Q: What does r2SCAN+U give for BaMn5O6 [No. 5]?
A: The unit cell volume (24 atoms) is 350.2 Å³.

Q: What does HSEsol give for Cs16LiCu15Se16 [No. 12]?
A: The unit cell volume is 3120 Å³ and the number of formula units Z is 2.